DFT results

At the r²SCAN+rVV10 level, the In2Se3-oct/MoSi2N4 vdW heterojunction shows an E_bind of 16.4 meV/Å^2, an interfacial distance of 3.37 Å and an interfacial dipole step ΔV of 0.303 eV.